First-principles data

brannerite-type magnesium metavanadate, vacancy on the magnesium sublattice (v_Mg); r2SCAN with HSE06 band edges; zero-phonon transition energy for electron capture by the q = +2 defect: 2.57 eV; Franck–Condon shift for electron capture at charge +2: 1.19 eV; E_em (radiative e⁻ capture, initial charge +2): 1.39 eV; photoluminescence linewidth at 300 K for recombination of a conduction-band electron with the defect in charge state +2: 0.64 eV
β-NaFeO2-type zinc germanium nitride, chromium dopant on a zinc site (Cr_Zn); r2SCAN with HSE06 band edges; zero-phonon transition energy for electron capture by the q = +2 defect: 1.98 eV; Franck–Condon shift for electron capture at charge +2: 0.62 eV; mean energy of the phonons coupled to electron capture by a center of charge +2: 78 meV; lower-bound estimate of the Huang–Rhys parameter S for electron trapping in charge state +2: 7.9; classical electron capture barrier for charge state +2: 0.75 eV; E_em (radiative e⁻ capture, initial charge +2): 1.36 eV
wurtzite-stannite Cu₂HgGeS₄, antimony dopant on a germanium site (Sb_Ge); r2SCAN with HSE06 band edges; ZPL energy for hole capture by the 0 charge state: 0.89 eV; lattice relaxation energy for hole capture by the 0 charge state: 0.33 eV; average phonon energy ⟨ħω⟩ for hole trapping at a defect of charge 0: 28 meV; lower limit of the Huang-Rhys parameter for hole capture at q = 0: 12.0; classical barrier ΔE_b for non-radiative hole capture in the 0 charge state: 0.23 eV; peak emission energy E_em for hole capture at charge 0 (if radiative): 0.56 eV
Sr₆Y₂Ga₄O₁₅ in C2, no. 5, manganese dopant on a gallium site (Mn_Ga), 4c lattice site at (0.01, 0.51, 0.23) in reduced coordinates; r2SCAN with HSE06 band edges (remark: further charges may be stable); zero-phonon transition energy for electron capture by the q = +1 defect: 2.64 eV; Franck–Condon shift for electron capture at charge +1: 1.51 eV; mean energy of the phonons coupled to electron capture by a center of charge +1: 70 meV; classical electron capture barrier for charge state +1: 0.21 eV; E_em (radiative e⁻ capture, initial charge +1): 1.13 eV; photoluminescence linewidth at 300 K for recombination of a conduction-band electron with the defect in charge state +1: 0.82 eV
2H-MoS2 in P63/mmc, Ir on Mo's site; DD-RSH-CAM (remark: further charges may be stable); ZPL energy for hole capture by the -1 charge state: 0.83 eV; lattice relaxation energy for hole capture by the -1 charge state: 0.20 eV; average phonon energy ⟨ħω⟩ for hole trapping at a defect of charge -1: 19 meV; classical barrier ΔE_b for non-radiative hole capture in the -1 charge state: 0.50 eV; peak emission energy E_em for hole capture at charge -1 (if radiative): 0.63 eV; FWHM at 300 K of the luminescence from hole capture by a centre of charge -1: 0.24 eV
rutile titania, tantalum dopant on a titanium site (Ta_Ti); r2SCAN with HSE06 band edges (remark: further charges may be stable); ZPL energy for hole capture by the 0 charge state: 3.22 eV; lattice relaxation energy for hole capture by the 0 charge state: 0.64 eV; average phonon energy ⟨ħω⟩ for hole trapping at a defect of charge 0: 83 meV; lower limit of the Huang-Rhys parameter for hole capture at q = 0: 7.7; classical barrier ΔE_b for non-radiative hole capture in the 0 charge state: 2.61 eV; peak emission energy E_em for hole capture at charge 0 (if radiative): 2.58 eV
stannite Cu₂ZnSiTe₄ in I-42m, no. 121, vacancy on the tellurium sublattice (V_Te); DD-RSH-CAM; ZPL energy for hole capture by the -1 charge state: 0.84 eV; lattice relaxation energy for hole capture by the -1 charge state: 0.35 eV; peak emission energy E_em for hole capture at charge -1 (if radiative): 0.49 eV; FWHM at 300 K of the luminescence from hole capture by a centre of charge -1: 0.32 eV
Tl2HfSe3 in P21/m, Se vacancy, site 2e at 0.13 0.25 0.69; r2SCAN+rVV10 with HSE06 band edges (remark: further charges may be stable); zero-phonon transition energy for electron capture by the q = +2 defect: 0.57 eV; Franck–Condon shift for electron capture at charge +2: 0.39 eV; mean energy of the phonons coupled to electron capture by a center of charge +2: 7 meV; lower-bound estimate of the Huang–Rhys parameter S for electron trapping in charge state +2: 54.7; classical electron capture barrier for charge state +2: 0.02 eV